crystal & space group & theory & result \\
\hline
Sb$_{2}$S$_{2}$Se & R$\bar{3}$m & rVV10 & wavenumber of the lowest-lying optical phonon at the Brillouin zone centre (negative if imaginary) 51.49 1/cm \\
CuTiF$_{6}$ & C2/c & r2SCAN & VB1–VB2 splitting in the spin channel of the VBM 0.80 eV \\
YMgIr & P$\bar{6}$2m & r2SCAN & average Bader charge of Y 1.64 e; average Bader charge of Mg 1.47 e; average Bader charge of Ir -3.11 e \\
Sr4GeAs4 & P-43n & r2SCAN+rVV10 & shear modulus μ 29.6 GPa; Young's modulus 73.5 GPa; Poisson's ratio 0.24; calculated density 4.59 g/cc; bulk modulus −V(∂P/∂V) 47.6 GPa; universal anisotropy index (5G_V/G$_{R}$ + K$_{V}$/K$_{R}$ − 6) 0.13 \\